KTaO3 in Pm-3m by DFT (PBE) → volume of the unit cell 65.38 Å³, number of formula units Z 1
Al4Si2SeS in P1 by DFT (PBEsol) → unit cell volume 359.3 Å³, number of formula units Z 2, volume per atom 22.46 Å³
Ti3V in Cmcm by PET-OMAD-S (machine-learned potential) → volume of the unit cell (16 atoms) 250.8 Å³
RbTlZn2P2 in P-3m1 by PET-OMat-S (machine-learned potential) → unit cell volume (6 atoms) 154.0 Å³, volume per atom 25.67 Å³
NbCu in P4/mmm by DFT (PBEsol) → conventional cell volume 28.94 Å³, number of atoms in the cell 2, volume per atom 14.47 Å³
CsLaRu4As4 in P4mm by r2SCAN meta-GGA → conventional cell volume 220.2 Å³, number of atoms in the cell 10
Cs3Fe2Te4F in Imm2 by r²SCAN+rVV10 → volume of the conventional unit cell (20 atoms) 696.0 Å³
MgHgZn6S4Se4 in Fmm2 by PET-OMat-S (machine-learned potential) → unit cell volume 1472 Å³, number of formula units Z 4
BiGaPSb in Pmm2 by PET-OMAD-S (machine-learned potential) → volume of the unit cell 107.9 Å³, number of formula units Z 1
Na3Li2F5 in I4/mmm by SevenNet-l3i5 (machine-learned potential) → volume of the unit cell 228.3 Å³, number of atoms in the cell 20
silver aluminate in I-42d by r2SCAN meta-GGA → unit-cell volume 202.5 Å³, number of formula units Z 4, volume per atom 12.65 Å³
BaTlInGa2 in I-4m2 by DFT (PBEsol) → cell volume V 258.3 Å³, number of formula units Z 2